Calculated properties

MACE-MPA-0 (machine-learned potential) run on Ca2HgSi in Fm-3m finished: unit cell volume = 400.5 Å³, number of atoms in the cell = 16